First-principles data

* Ba3PbMgUO9(112) (No. 129): r2SCAN meta-GGA (remark: may be polar) surface energy 1.04 J/m2
* PdAuIn2(111) (No. 225): r2SCAN meta-GGA surface energy 0.60 J/m2
* Zr3Ru(103) (No. 123): r2SCAN meta-GGA surface energy 1.81 J/m2
* ordered W0.5Mo0.5(001) (No. 65): r2SCAN meta-GGA surface energy 3.27 J/m2